Computed values

compound, symmetry, case, method, remark, magnetization M [μ_B/atom]
TaWCoPb, I4/mmm, -, r²SCAN, the magnetic order is undecided, 0.0
rhombohedral GeSiTe3, R3m, -, r2SCAN+D4, -, 0.0
SmIr3B, Cm, -, GGA-PBEsol, 4f moments left out, 0.0
orthorhombic NbO4Sb, Pbcn, -, r2SCAN+rVV10, -, 0.0
monoclinic BaMn2O9P2, C2, -, r2SCAN+U, -, 0.6
hexagonal CoNiPt, P-6m2, -, r²SCAN, -, 1.1
KSrCa3Co8GaGe7, P4/nmm, -, r2SCAN+rVV10, the magnetic order is undecided, 0.0
monoclinic CsS4Ta, P2_1, -, HSE, -, 0.0
tetragonal CrN3Sc2, I4/mmm, fixed Sc2TiN3 cell, GGA-PBEsol, -, 0.5
orthorhombic AlCa5, Pnma, -, r²SCAN, -, 0.1
trigonal Hf2I2N, P-3c1, -, r2SCAN+rVV10, -, 0.0
hexagonal Ba3Fe3Se7, P6_3mc, -, r2SCAN+rVV10, -, 0.0
trigonal Cu2GaSc3, P-3m1, -, r²SCAN, -, 0.0
Ruddlesden–Popper Al2Nd2O7Sr, -, -, HSE, 4f moments left out, 0.0
orthorhombic SbTi2Zr, Cmcm, -, r²SCAN, -, 0.0
tetragonal Ca2MoO18Sr4V5, P4/mmm, -, r²SCAN, the magnetic order is undecided, 0.1